Computed values

crystal; space group; method; result
CsLaP4O12; #4; DFT-LDA; "unit cell volume 568.1 Å³; number of atoms in the cell 36; volume per atom 15.78 Å³"
PrCu2Si2; I4/mmm; r2SCAN meta-GGA; cell volume V (10 atoms) 166.0 Å³
AgAuSn8 intermetallic; #21; vdW-DF; conventional cell volume (Z = 2) 574.5 Å³
Zn2FeAl3O8; R-3m; r2SCAN meta-GGA; volume of the unit cell (hexagonal axes, Z = 3) 408.7 Å³
Sn2PbC; I-42d; SG4; unit cell volume (16 atoms) 389.2 Å³
LaPdGe2 (lanthanum palladium germanide); #63; r2SCAN meta-GGA; "cell volume 338.5 Å³; number of formula units Z 4; volume per atom 21.15 Å³"
NbCo3Pd4 intermetallic; #123; r2SCAN meta-GGA; "unit-cell volume 110.4 Å³; number of formula units Z 1"
ZrSnS2Se2; Cc; SevenNet-l3i5 (machine-learned potential); "volume of the conventional unit cell (Z = 4) 627.7 Å³; volume per atom 26.15 Å³"
Zr2CrZn intermetallic; #123; r2SCAN meta-GGA; "cell volume 73.60 Å³; number of atoms in the cell 4"
HfNb6C2N5; Imm2; DFT (PBEsol); "volume of the conventional unit cell 303.0 Å³; number of formula units Z 2"
Mn6FeAlO2 (manganese iron aluminum oxide); #225; r2SCAN meta-GGA; unit cell volume (40 atoms) 499.5 Å³
Li4ZrTiO6; C2; r2SCAN meta-GGA; "cell volume V 223.7 Å³; number of formula units Z 2"
LaYIrPd intermetallic; #216; SCAN; volume of the conventional unit cell (16 atoms) 348.7 Å³
CdSc2O4 (cadmium scandium oxide); #227; r2SCAN meta-GGA; "conventional cell volume 727.4 Å³; number of atoms in the cell 56"
lithium vanadium disulfide; #12; PET-OMat-S (machine-learned potential); "volume of the conventional unit cell 118.6 Å³; number of atoms in the cell 8"
thallium tetracyanoborate; #88; r2SCAN meta-GGA; "cell volume V 710.8 Å³; number of formula units Z 4; volume per atom 17.77 Å³"